Calculated properties

Task: estimate the r2SCAN meta-GGA result for the orthorhombic BiNb5 (130) surface [Cmmm] (a half layer of Nb termination above Nb and Nb2Bi).
Answer: surface energy 1.79 J/m2